Calculations on Ca2Mg2Zn (Cmc21) with r2SCAN yield an elastic constant (C11) of 47.3 GPa, an elastic constant (C12) of 30.4 GPa, an elastic constant (C13) of 29.3 GPa, an elastic constant (C22) of 34.9 GPa, an elastic constant (C23) of 18.9 GPa and an elastic constant (C33) of 46.1 GPa.
With r2SCAN, we obtain for Mg₅Ta₃N₈ (R3̄m) an interband ε2 (0.5 eV) of 3.8, an interband ε2 (0.75 eV) of 0.86, an interband ε2 (1 eV) of 0.27, an interband ε2 (1.25 eV) of 0.13, an interband ε2 (1.5 eV) of 0.69 and an interband ε2 (2 eV) of 0.73.
With r2SCAN, we obtain for YBS₃ (P2₁/c) (300 K) a lattice thermal conductivity within one 100 nm grain (a) of 1.5 W/(m K), a lattice thermal conductivity within one 100 nm grain (b) of 1.8 W/(m K) and a lattice thermal conductivity within one 100 nm grain (c) of 1.9 W/(m K).
Calculations on Ba₂Ca₃Cu₄HgO₁₀ (P4/mmm) with r²SCAN+U yield a shear modulus of 43 GPa and a Young's modulus of 113 GPa.
Calculations on K₅RhO₄F₂ (Amm2) with HSE06 yield a computed band gap of 2.58 eV.
With r²SCAN+rVV10, we obtain for orthorhombic YGe₃(010) grown on NaCl-type LiH(100) a shortest distance across of 2.40 Å and an interface dipole of 0.96 eV.
With r²SCAN with HSE06 band edges, we obtain for Mn at the Ga position (Mn_{Ga}) in Ca₅Ga₆O₁₄ (Cmc2₁) (Wyckoff 8b, (x, y, z) = (0.14, 0.15, 0.74)) a transition level above valence band (+2/+1) of 1.59 eV, a transition level below conduction band (+2/+1) of 3.31 eV, a transition level above valence band (+1/0) of 2.37 eV, a transition level below conduction band (+1/0) of 2.54 eV, a transition level above valence band (0/-1) of 3.73 eV and a transition level below conduction band (0/-1) of 1.18 eV.
Calculations on Cs₇Ag₄ (C2/m) (spin-orbit: if heavy) with r²SCAN with the coupling to phonons yield a Sommerfeld coefficient γ in r2SCAN, with any correction for spin-orbit coupling of 21.49 mJ/(mol K²).
Calculations on Hf4PdZn (Cmmm) with r2SCAN yield a unscreened plasma energy of free electrons of 2.98 eV, a least unscreened plasma energy over polarisations of 2.88 eV, a lowest plasmon of 15.93 eV, a sunlight absorbed by an opaque piece of 43 %, a daylight through a 10 nm film of 22 % and a width of hyperbolic range of 0.00 eV.
With HSE06, we obtain for interstitial H in BaZn(BO3)F (P-6) a transition level above valence band (+1/-1) of 3.35 eV and a transition level below conduction band (+1/-1) of 2.12 eV.
Calculations on Cu₃CoO₆ (Cmmm) with r²SCAN+U yield a resistivity times mean free path along worst axis of 53.1 ×10⁻¹⁶ Ω m² and a spin polarisation of current of 9 %.
With MS0, we obtain for the (110) Fr₄HfTe₄ surface (I4̄2m) (21.9 Å slab) (remark: doubtful: it includes the strain energy of another functional's geometry) a surface energy of 0.18 J/m2.
Calculations on Br at the Se position (Br_{Se}) in TlSbP₂Se₆ (P2₁) (site at 0.34 0.41 0.99, multiplicity 2, Wyckoff letter a) with HSE06 yield a transition level above valence band (+1/-1) of 1.09 eV and a transition level below conduction band (+1/-1) of 0.99 eV.
With HSE06, we obtain for RbFe(SeO4)2 (P321) a computed band gap of 3.59 eV.
With r2SCAN, we obtain for Ni₄PtIn (F4̄3m) a computed band gap with spin-orbit coupling of 0.00 eV.
With HSE06, we obtain for silicon diselenide (Ibam) a computed least direct gap of 3.05 eV.
Calculations on Cr2MoVN4 (P3m1) (+2.4% biaxial strain in the (0001) plane, other dimensions held) with MACE-MPA-0 (machine-learned potential) yield a lowest optical phonon at the zone centre (negative if imaginary) of 111.4 cm⁻¹.
Calculations on AlAs0.625P0.375/In0.4375Al0.1875Ga0.375P on GaAs(001) with HSE06 with spin–orbit coupling yield an electron barrier from the first layer into the second of 0.321 eV, a hole barrier from the first layer into the second of -0.079 eV, a computed first layer's gap of 1.935 eV and a computed second layer's gap of 2.177 eV.
With rev-vdW-DF2, we obtain for ZnBi2Te (R3m) (remark: without LO-TO splitting) a highest zone-center phonon of 172 cm-1.
Calculations on p-type carriers in thallium(I) orthovanadate (Imm2) with HSE06 with spin–orbit coupling yield a Seebeck coefficient at 600 K (doping 1e+18 per cm³) of 663 μV/K, a Seebeck coefficient at 600 K (doping 1e+19 per cm³) of 465 μV/K, a Seebeck coefficient at 600 K (doping 1e+20 per cm³) of 274 μV/K and a Seebeck coefficient at 600 K (doping 1e+21 per cm³) of 119 μV/K.
With r2SCAN, we obtain for ScPt₂Zn (P4/mmm) (remark: doubtful) a resistivity times mean free path, ρλ (along c) of 51.61 10⁻¹⁶ Ω m².
Calculations on an In antisite on the S site (In_{S}) in strontium indium sulfide (Fddd) (lattice site 32h, frac. coords 0.02 -0.0 0.66, in the growth limit where the defect forms most readily) with r²SCAN+rVV10 with HSE06 band edges (remark: further charges may be stable) yield a formation energy with Fermi level at valence band top (charge +1) of 0.44 eV, a formation energy with Fermi level at valence band top (charge 0) of 2.79 eV, a formation energy with Fermi level at valence band top (charge -1) of 5.24 eV, a formation energy with Fermi level at valence band top (charge -2) of 8.50 eV and a formation energy with Fermi level at valence band top (charge -3) of 11.54 eV.
With HSE06, we obtain for C₁₂H₁₂Cl₂N₄O₄Pd (Cc) a computed least direct gap of 3.20 eV and a computed band gap with spin-orbit coupling of 3.11 eV.
Calculations on PuOF₂ (C2/c) with r²SCAN+U yield an energy above hull of 93 meV/atom and a density of 7.62 g/cm³.